First-principles data

orthorhombic In₂GaAlP₄ (space group Amm2, orthorhombic)
functional: HSE06
calculated band gap E_g: 1.98 eV
experiment: Al0.25Ga0.25In0.5P (alloy, F-43m): band gap = 2.25 eV (disordered alloy, at direct-indirect crossover composition)

orthorhombic distrontium silicide
functional: HSE06
magnetic moment per atom: 0.00 Bohr magnetons per atom

trigonal CaMgVF₆ (space group P3̄1c, trigonal)
functional: r2SCAN+U
formation energy from the elements: -3.67 eV atom⁻¹

Ba2PdH4 (space group Pnma)
functional: HSE06
calculated smallest direct gap: 2.46 eV
calculated SOC-corrected band gap: 2.33 eV